Calculated properties

Within vdW-DF3-opt2, Na₂Ti₂As₂O in I4/mmm, no. 139 is found to have a total spin moment of 0.2 μB per formula unit.